{"compound": "ordered Al₀.₇₅In₀.₂₅Sb", "space_group": "P4̄3m, cubic", "method": "GGA-PBEsol", "mean coefficient of linear thermal expansion at T = 300 K [10⁻⁶/K]": 4.274, "macroscopic Grüneisen parameter at 300 K": 0.520, "heat capacity C_p at 300 K [J/(mol K)]": 46.42, "third-law entropy at 298.15 K [J/(mol K)]": 72.02}
{"compound": "MgCa₃Ge₅O₁₄", "space_group": "P321, trigonal", "method": "a learned potential, harmonic, at constant volume, on a structure that the potential relaxed and DFT didn't", "constant-volume heat capacity C_V at 298 K (MLIP, harmonic approximation) [J/(mol K)]": 416}
{"compound": "Ag2H", "space_group": "P-3m1", "method": "GGA-PBEsol", "third-law entropy at 298.15 K [J/(mol K)]": 98.52}
{"compound": "GaCs₃Te₃", "space_group": "P6₃/m, hexagonal", "method": "PBEsol, harmonic", "edge ratio ν_high/ν_low of the lowest-frequency vibrational band gap calculated with PBEsol (1 if no gap opens)": 1.41, "zero-point vibrational energy calculated with PBEsol [meV per atom]": 13.9, "S_vib (298 K, PBEsol) [J/(mol K)]": 401.8}